Simulation summary

We ran HSE06 on Cu2GaBSe4 (I-4) and found that its calculated E_gap is 2.12 eV.